Simulation summary

Compound, Space group, Functional, Site-resolved spin magnetic moment of Cr [μB], observed
hexagonal CrH, P63/mmc, LDA, 0.00, -
monoclinic chromium(III) chloride, -, PBE, 2.66, CrCl3 (vacancy-ordered CdCl2 type): ordered moment = 3 μB (for Cr)